Computed values

With r²SCAN, we obtain for a neutral vacancy on the N sublattice in Zn4P6N12Se (space group I-43m) (46-atom simulation cell) a calculated HOMO-LUMO energy gap ΔEHL of 1.020 eV.
With GGA-PBEsol, we obtain for a C substitutional on N (next to 3 Ga and 3 Sc) in Sc2GaAl2N5 (space group R-3m) (doped with 20% carbon) a calculated HOMO-LUMO energy gap ΔEHL of 0.000 eV.
With HISS+SOC, we obtain for a Sn substitutional on Si (site 4 of 9) in Ge5Si9C2 (space group Pm) (1 in every 18 substituted) a calculated HOMO-LUMO energy gap ΔEHL of 0.118 eV.
With HISS, we obtain for an Au substitutional on Sn in 4H-SnS2 (1 in every 18 substituted) a calculated HOMO-LUMO energy gap ΔEHL of 1.403 eV, a net spin magnetic moment per cell of 1 Bohr magnetons and a maximum local spin moment of 0.283 Bohr magnetons.